DFT results

| compound | symmetry | case | method | remark | result |
|---|---|---|---|---|---|
| Au2CuAlTe4 (gold copper aluminum telluride) | Aem2 | under 1.5 GPa | HSE | - | average DOS within approximately ±0.4 eV of the Fermi level 0.442 states/eV per atom |
| LiNi2P2 (lithium nickel phosphide) | I4/mmm | - | r²SCAN | - | dω_max/dP 8.2 cm-1/GPa; mode Grüneisen parameter of the highest-frequency phonon 2.17; lowest mode gamma of vibrations at 50 cm-1 or higher 1.2; volumetric elastic modulus 129 GPa |
| Pd5ZnSe (palladium zinc selenide) | P4/mmm | - | r²SCAN | - | V/N 15.6 A^3/atom |
| La2AgZn3Ge4 | P-4m2 | - | r²SCAN | - | electric field gradient (EFG) Vzz at lanthanum nuclei 3.35 ×10²¹ V/m²; EFG asymmetry (La) 0.49; La quadrupolar coupling magnitude 16.7 MHz; highest ν_NQR(La) 3.48 MHz; electric field gradient (EFG) Vzz at silver nuclei -3.90 ×10²¹ V/m²; EFG asymmetry (Ag) 0.00 |
| Ti2Ru3Sb2 (titanium ruthenium antimonide) | R3m | (11-20) slab, 8.7 Å slab | N12 | - | theoretical band gap 0.00 eV |
| Cd3O2S | Cc | lithium on the cadmium site (Li_{Cd}), 4a (0.06, 0.4, 0.04), allowed μi giving the lowest defect ΔHf | r2SCAN with HSE06 band edges | - | formation energy (charge +1, Fermi level at VBM) 2.78 eV; formation energy (charge 0, Fermi level at VBM) 2.20 eV; formation energy (charge -1, Fermi level at VBM) 2.38 eV |
| amorphous LaYO3/4H-SiC interface | - | - | r2SCAN with hybrid band edges | a learned potential made the glass | VBO (hole barrier) 2.29 eV |
| Si0.59P0.25Al0.16O2.04 glass | - | - | r²SCAN | a learned potential made the glass | static dielectric constant ε0 3.987 |
| CoRuO2(BO3) | C2221 | - | r2SCAN+U | - | V/N 9.4 A^3/atom |
| MgBeSn2P4 | I-4 | at 300 K | r²SCAN | - | intragranular κ_lat along the a axis (grain size 100 nm) 7.3 W m⁻¹ K⁻¹; phonon thermal conductivity in the b direction inside one 100 nm grain 7.3 W m⁻¹ K⁻¹; lattice thermal conductivity along the c axis within a single 100 nm grain 6.6 W m⁻¹ K⁻¹ |
| Ga2O2(SeO3) | P21/c | - | r2SCAN+rVV10 | - | D_calc 4.56 g/cc; energy relative to the most stable decomposition products 32 meV atom⁻¹; cohesive energy 4.48 eV atom⁻¹ |
| Ba5Ge2Bi | I4/mcm | neutral native germanium interstitial (Ge_{i}), pure-element reservoirs, 32-atom supercell | r²SCAN | - | formation enthalpy 0.08 eV |
| ordered PtCd0.5Zn0.5 | P4/mmm | - | r²SCAN | - | percentage change in lattice constant a for a volume change of 1% 0.33; Δc/c0 in percent at a ΔV/V0 of 1% 0.33 |
| C9H6CrO3 | P21/m | - | r2SCAN+rVV10 | - | minimum hydrogen–carbon bond distance d_min 1.08 Å; minimum carbon–oxygen bond distance d_min 1.16 Å; minimum chromium–carbon bond distance d_min 1.81 Å |
| intermetallic Zr2Ag2Al | Cmmm | - | r²SCAN | - | bandwidth of hyperbolic dispersion 0.00 eV; average interband ε₂ between 800 and 2500 nm 35 |
| Ba6SrZr(BO3)6 | R-3 | terbium on the strontium site (Tb_{Sr}) | r2SCAN with HSE06 band edges | further charges may be stable | N_unpaired (excluding 4f, q = +1) 0.00; N_unpaired (excluding 4f, q = 0) 1 |